{"formula": "Pt3FeZr2Si4", "sg": "P-4m2, tetragonal", "xc": "r²SCAN", "D(E_F) [per eV per atom]": 0.20}